Hf4PtGa (space group P4/mcc)
functional: r²SCAN
Hf-5d N(EF) per eV per Hf atom: 1.21
Pt-5d N(EF) per eV per Pt atom: 0.19
Ga-4s N(EF) per eV per Ga atom: 0.029
Ga-4p N(EF) per eV per Ga atom: 0.37

Hf3Ru2Cu (space group P4/mmm)
functional: r²SCAN
Hf-5d N(EF) per eV per Hf atom: 0.59
Ru-4d N(EF) per eV per Ru atom: 0.17
Cu-3d N(EF) per eV per Cu atom: 0.18

Ba3Ge2Bi3 (space group C2/m)
functional: r²SCAN+rVV10
Ba-5d N(EF) per eV per Ba atom: 0.23
Ge-4s N(EF) per eV per Ge atom: 0.052
Ge-4p N(EF) per eV per Ge atom: 0.41
Bi-6s N(EF) per eV per Bi atom: 0.041
Bi-6p N(EF) per eV per Bi atom: 0.45

La6GaTe5 (space group C2/m)
functional: r²SCAN+rVV10
La-5d N(EF) per eV per La atom: 0.72
La-4f N(EF) per eV per La atom: 0.13
Ga-4s N(EF) per eV per Ga atom: 0.003
Ga-4p N(EF) per eV per Ga atom: 0.26
Te-5s N(EF) per eV per Te atom: 0.003
Te-5p N(EF) per eV per Te atom: 0.065

Ag4PoSe (space group Amm2)
functional: r²SCAN
Ag-4d N(EF) per eV per Ag atom: 0.004
Po-6p N(EF) per eV per Po atom: 0.030
Se-4p N(EF) per eV per Se atom: 0.027

Mg7Bi3N2 (space group Cmmm)
functional: r²SCAN+rVV10
Bi-6s N(EF) per eV per Bi atom: 0.018
Bi-6p N(EF) per eV per Bi atom: 0.95
N-2p N(EF) per eV per N atom: 0.17

YbPtIn (space group P-62m)
functional: r²SCAN
Yb-5d N(EF) per eV per Yb atom: 0.47
Yb-4f N(EF) per eV per Yb atom: 1.14
Pt-5d N(EF) per eV per Pt atom: 0.24
In-5s N(EF) per eV per In atom: 0.045
In-5p N(EF) per eV per In atom: 0.59

V6MoRh (space group Cmmm)
functional: r²SCAN
V-3d N(EF) per eV per V atom: 0.77
Mo-4d N(EF) per eV per Mo atom: 0.32
Rh-4d N(EF) per eV per Rh atom: 0.24

RhIr2Ga4 (space group I4/mmm)
functional: r²SCAN
Rh-4d N(EF) per eV per Rh atom: 0.49
Ir-5d N(EF) per eV per Ir atom: 0.45
Ga-4s N(EF) per eV per Ga atom: 0.068
Ga-4p N(EF) per eV per Ga atom: 0.22

SrMnFeAs2 (space group I-4m2)
functional: r²SCAN
Sr-4d N(EF) per eV per Sr atom: 0.026
Mn-3d N(EF) per eV per Mn atom: 0.092
Fe-3d N(EF) per eV per Fe atom: 0.17
As-4s N(EF) per eV per As atom: 0.002
As-4p N(EF) per eV per As atom: 0.040

ScGa (space group Cmcm)
functional: r²SCAN
Sc-3d N(EF) per eV per Sc atom: 0.96
Ga-4s N(EF) per eV per Ga atom: 0.011
Ga-4p N(EF) per eV per Ga atom: 0.27

Ca2RhCuIn (space group Imm2)
functional: r²SCAN
Ca-3d N(EF) per eV per Ca atom: 0.31
Rh-4d N(EF) per eV per Rh atom: 0.55
Cu-3d N(EF) per eV per Cu atom: 0.096
In-5s N(EF) per eV per In atom: 0.043
In-5p N(EF) per eV per In atom: 0.94

NiAuGa2Te4 (space group I-4)
functional: r²SCAN+rVV10
Ni-3d N(EF) per eV per Ni atom: 0.85
Au-5d N(EF) per eV per Au atom: 0.058
Ga-4s N(EF) per eV per Ga atom: 0.025
Ga-4p N(EF) per eV per Ga atom: 0.027
Te-5s N(EF) per eV per Te atom: 0.010
Te-5p N(EF) per eV per Te atom: 0.13

ZrRhZn2 (space group Pmmn)
functional: r²SCAN
Zr-4d N(EF) per eV per Zr atom: 0.76
Rh-4d N(EF) per eV per Rh atom: 0.33
Zn-3d N(EF) per eV per Zn atom: 0.010

La3InC (space group Pm-3m)
functional: r²SCAN
La-5d N(EF) per eV per La atom: 0.43
La-4f N(EF) per eV per La atom: 0.075
In-5s N(EF) per eV per In atom: 0.007
In-5p N(EF) per eV per In atom: 0.62
C-2p N(EF) per eV per C atom: 0.47

RuAgP (space group P4/nmm)
functional: r²SCAN
Ru-4d N(EF) per eV per Ru atom: 0.28
Ag-4d N(EF) per eV per Ag atom: 0.032
P-3p N(EF) per eV per P atom: 0.12

SrLaMg2 (space group P4/mmm)
functional: r²SCAN
Sr-4d N(EF) per eV per Sr atom: 0.65
La-5d N(EF) per eV per La atom: 1.26
La-4f N(EF) per eV per La atom: 0.11

BaMg5Al2 (space group Immm)
functional: r²SCAN
Ba-5d N(EF) per eV per Ba atom: 0.67
Al-3p N(EF) per eV per Al atom: 0.64

Sc2ZrAu4Zn2 (space group Amm2)
functional: r²SCAN
Sc-3d N(EF) per eV per Sc atom: 1.02
Zr-4d N(EF) per eV per Zr atom: 1.24
Au-5d N(EF) per eV per Au atom: 0.066
Zn-3d N(EF) per eV per Zn atom: 0.009

Hf2CoP (space group P21/m)
functional: r²SCAN
Hf-5d N(EF) per eV per Hf atom: 0.62
Co-3d N(EF) per eV per Co atom: 0.74
P-3p N(EF) per eV per P atom: 0.15

Ca3Zn2 (space group Immm)
functional: r²SCAN
Ca-3d N(EF) per eV per Ca atom: 0.72
Zn-3d N(EF) per eV per Zn atom: 0.005

Ge5Se6 (space group C2/m)
functional: r²SCAN
Ge-4s N(EF) per eV per Ge atom: 0.21
Ge-4p N(EF) per eV per Ge atom: 0.097
Se-4p N(EF) per eV per Se atom: 0.42

Rh4PdPt4 (space group I4/mmm)
functional: r²SCAN
Rh-4d N(EF) per eV per Rh atom: 1.60
Pd-4d N(EF) per eV per Pd atom: 0.86
Pt-5d N(EF) per eV per Pt atom: 1.05

TlRa2SbO6 (space group Fm-3m)
functional: r²SCAN
Tl-6s N(EF) per eV per Tl atom: 0.00
Tl-6p N(EF) per eV per Tl atom: 0.00
Ra-6d N(EF) per eV per Ra atom: 0.001
Sb-5s N(EF) per eV per Sb atom: 0.00
Sb-5p N(EF) per eV per Sb atom: 0.00
O-2p N(EF) per eV per O atom: 0.027

MnFe3Co8Ga4 (space group R-3m)
functional: r²SCAN
Mn-3d N(EF) per eV per Mn atom: 0.42
Fe-3d N(EF) per eV per Fe atom: 0.13
Co-3d N(EF) per eV per Co atom: 0.58
Ga-4s N(EF) per eV per Ga atom: 0.025
Ga-4p N(EF) per eV per Ga atom: 0.17

Ni3PS (space group P21/m)
functional: r²SCAN
Ni-3d N(EF) per eV per Ni atom: 0.86
P-3p N(EF) per eV per P atom: 0.42
S-3p N(EF) per eV per S atom: 0.56

Lu3Ni7B2 (space group P63/mmc)
functional: r²SCAN
Lu-5d N(EF) per eV per Lu atom: 0.39
Lu-4f N(EF) per eV per Lu atom: 0.003
Ni-3d N(EF) per eV per Ni atom: 0.40
B-2p N(EF) per eV per B atom: 0.29

Sc4Ag3 (space group I4/mmm)
functional: r²SCAN
Sc-3d N(EF) per eV per Sc atom: 0.68
Ag-4d N(EF) per eV per Ag atom: 0.033

CaFeIrSi2 (space group I-4m2)
functional: r²SCAN
Ca-3d N(EF) per eV per Ca atom: 0.21
Fe-3d N(EF) per eV per Fe atom: 0.90
Ir-5d N(EF) per eV per Ir atom: 0.29
Si-3p N(EF) per eV per Si atom: 0.15

Ti6GaAl5 (space group P2/m)
functional: r²SCAN
Ti-3d N(EF) per eV per Ti atom: 0.92
Ga-4s N(EF) per eV per Ga atom: 0.010
Ga-4p N(EF) per eV per Ga atom: 0.16
Al-3p N(EF) per eV per Al atom: 0.16

Mo2Mn4Al3C3 (space group C2/c)
functional: r²SCAN
Mo-4d N(EF) per eV per Mo atom: 1.02
Mn-3d N(EF) per eV per Mn atom: 0.76
Al-3p N(EF) per eV per Al atom: 0.15
C-2p N(EF) per eV per C atom: 0.11

YPbSn (space group Cmcm)
functional: r²SCAN
Y-4d N(EF) per eV per Y atom: 0.54
Pb-6s N(EF) per eV per Pb atom: 0.042
Pb-6p N(EF) per eV per Pb atom: 0.41
Sn-5s N(EF) per eV per Sn atom: 0.039
Sn-5p N(EF) per eV per Sn atom: 0.20